First-principles data

| crystal | symmetry | system | lab value | method | result |
|---|---|---|---|---|---|
| NiFeO(PO4) | C2/c | transition: Néel | - | r2SCAN+U fit to orders | Curie–Weiss temperature ΘCW from exchange parameters fitted to magnetic orderings -313 K; magnon band width W_mag (fit to spin configurations) 52 meV; spin-wave velocity (total-energy mapping) 17.5 km/s |
| Sr2Th3Pa2O13 | R3m | - | - | DFT-r2SCAN | ρ 8.65 g cm⁻³; crystal binding energy relative to isolated atoms 7.42 eV/atom |
| epsilon-TaN | P-62m | [11-20], [1-100] shear strain component = +1.5% | unstrained TaN (ε, hexagonal, P-62m): band gap = 0 eV (a metal, no gap) | DFT-PBEsol | calculated electronic band gap 0.00 eV |
| mercury uranium oxide HgUO4 | Cmmm | - | - | r2SCAN+rVV10 | ρ 9.21 g cm⁻³; energy relative to the most stable decomposition products -2 meV per atom; crystal binding energy relative to isolated atoms 5.34 eV/atom |